Simulation summary

| Crystal | Case | Theory | Result |
|---|---|---|---|
| monteponite (CdO) | - | BLYP | density of states within about 0.2 eV of the Fermi energy 0.043 states/eV per atom |
| SnSTe | sheet, two layers, turned 180°, Te over S | r2SCAN+rVV10 | density of states within about 0.2 eV of the Fermi energy 0.298 states/eV per atom; binding energy per unit area between the two layers 0.170 J/m2 |